Computed values

With DFT-r2SCAN, we obtain for Bi<sub>6</sub>Ca<sub>2</sub>In<sub>3</sub>Sr (space group C2/m) a unit cell volume (24 atoms) of 722.0 Å³.

Calculations on CdK<sub>2</sub>Se<sub>4</sub>Si (space group I-42m) with BEEF-vdW yield a unit cell volume of 463.4 Å³ and a number of formula units Z of 2.

Calculations on carbon dioxide (space group P4<sub>2</sub>/mnm) with HSE06+D3 (remark: doubtful: two programs disagree under rVV10) yield a unit cell volume (6 atoms) of 90.62 Å³ and a volume per atom of 15.10 Å³.

Calculations on GaHY (space group Cmcm) with vdW-DF-cx yield a unit cell volume (Z = 4) of 184.8 Å³.

With DFT-r2SCAN, we obtain for HfMnRhRu (space group F-43m) a unit cell volume (16 atoms) of 248.2 Å³ and a volume per atom of 15.51 Å³.

Calculations on Li6BeN3 (space group R-3m) with DFT-r2SCAN yield a unit cell volume (hexagonal axes, 30 atoms) of 279.9 Å³.

With DFT-r2SCAN, we obtain for CuP<sub>3</sub>Pt<sub>4</sub>Sr<sub>2</sub> (space group P-4m2) a unit cell volume of 179.3 Å³ and a number of atoms in the cell of 10.

Calculations on SrCu2Ge2 (space group I4/mmm) with SG4 yield a unit cell volume of 180.1 Å³, a number of atoms in the cell of 10 and a volume per atom of 18.01 Å³.

With r2SCAN+U, we obtain for FeO<sub>11</sub>V<sub>3</sub>Zn<sub>2</sub> (space group P-1) a unit cell volume (34 atoms) of 413.1 Å³.

With DFT-PBEsol, we obtain for Ag<sub>2</sub>CoSiTe<sub>4</sub> (space group I-42m) a unit cell volume (Z = 2) of 439.1 Å³.

Calculations on Hg<sub>2</sub>MgO<sub>5</sub>Zn<sub>2</sub> (space group R3m) with r2SCANh yield a unit cell volume (hexagonal axes, 30 atoms) of 409.4 Å³.

With WC, we obtain for CsRbSZn (space group F-43m) a unit cell volume (16 atoms) of 491.1 Å³.

Calculations on Cu<sub>2</sub>Ni<sub>5</sub>Zn<sub>4</sub> (space group P-1) with DFT-r2SCAN yield a unit cell volume of 126.5 Å³ and a number of formula units Z of 1.

Calculations on GeSi<sub>2</sub>Sn (space group P3m1) with GFN1-xTB (tight binding) yield a unit cell volume of 197.9 Å³ and a number of formula units Z of 2.

Calculations on Cd<sub>3</sub>S<sub>2</sub>Te<sub>2</sub>Zn (space group Cmm2) with Stillinger-Weber (force field) yield a unit cell volume (16 atoms) of 443.9 Å³ and a volume per atom of 27.75 Å³.

Calculations on BiI<sub>6</sub>Sb (space group C2) with r2SCAN+rVV10 yield a unit cell volume (16 atoms) of 677.1 Å³ and a volume per atom of 42.32 Å³.

With DFT-PBEsol, we obtain for AlGaP<sub>2</sub> (space group P3m1) a unit cell volume of 81.17 Å³ and a number of atoms in the cell of 4.

With DFT-r2SCAN, we obtain for calcium magnesium silicide (space group F-43m) a unit cell volume of 305.6 Å³, a number of atoms in the cell of 12 and a volume per atom of 25.47 Å³.

With PBE+U, we obtain for CdO<sub>10</sub>S<sub>2</sub>V<sub>2</sub> (space group Fddd) a unit cell volume of 1462 Å³ and a number of atoms in the cell of 120.

Calculations on Ni2Pd5 (space group C2/m) with DFT-r2SCAN yield a unit cell volume (Z = 2) of 194.9 Å³ and a volume per atom of 13.92 Å³.

With HISS, we obtain for CMgMn<sub>2</sub> (space group R3m) (remark: doubtful) a unit cell volume (hexagonal axes) of 188.6 Å³ and a number of formula units Z of 3.

With GFN1-xTB (tight binding), we obtain for GeTi3O8 (space group P-4m2) (remark: doubtful: it relaxed to a cell whose proportions differ from the given one's by over 8%) a unit cell volume of 122.1 Å³, a number of atoms in the cell of 12 and a volume per atom of 10.18 Å³.

Calculations on Ba<sub>3</sub>S<sub>4</sub>Te<sub>3</sub>Zr<sub>2</sub> (space group I4mm) with PET-OMAD-S (machine-learned potential) yield a unit cell volume of 739.1 Å³ and a number of formula units Z of 2.

With rVV10, we obtain for As<sub>3</sub>Ga<sub>3</sub>N<sub>4</sub>Sb<sub>2</sub> (space group P3m1) a unit cell volume (Z = 1) of 218.6 Å³.

With r2SCAN+rVV10, we obtain for Rb<sub>2</sub>Te<sub>2</sub> (space group Pbam) a unit cell volume of 310.7 Å³ and a number of atoms in the cell of 8.

With r2SCAN+rVV10, we obtain for AlBr<sub>7</sub>Se (space group R3m) a unit cell volume (hexagonal axes, 27 atoms) of 955.5 Å³ and a volume per atom of 35.39 Å³.

Calculations on Ga<sub>2</sub>O<sub>7</sub>Si<sub>2</sub> (space group C2/m) with r2SCAN+D4 yield a unit cell volume of 226.8 Å³, a number of atoms in the cell of 22 and a volume per atom of 10.31 Å³.

With PET-MAD-S 1.6+D3(BJ) (machine-learned potential), we obtain for AlAs<sub>4</sub>GaIn<sub>2</sub> (space group P-42m) a unit cell volume of 201.1 Å³ and a number of atoms in the cell of 8.

Calculations on Cs<sub>2</sub>F<sub>6</sub>InLi (space group P-3m1) with optB88-vdW yield a unit cell volume of 181.3 Å³, a number of atoms in the cell of 10 and a volume per atom of 18.13 Å³.

Calculations on Ag2CdGeSSe3 (space group Aem2) with DFT-r2SCAN yield a unit cell volume of 817.1 Å³ and a number of atoms in the cell of 32.

Calculations on TeTi<sub>3</sub> (space group Pm-3m) with PET-OMat-S (machine-learned potential) yield a unit cell volume of 71.26 Å³ and a number of atoms in the cell of 4.

With DFT-r2SCAN, we obtain for ScPtP (space group P-62m) a unit cell volume (9 atoms) of 143.0 Å³.